First-principles data

KLaCdCl6 (P-31c) / r2SCAN+rVV10 / electron density of states mass 1.9 m_e / effective density of conduction states at 300 K 6.7e+19 per cm³ / distance to the next conduction band 0.00 eV / hole mass 14 m_e / hole density of states mass 19 m_e / effective density of valence states at 300 K 2.1e+21 per cm³
TiCu contact to ZnO(0001) / r2SCAN with HSE06 band edges (remark: this method failed its lab check) / electron barrier -0.79 eV / hole barrier 3.29 eV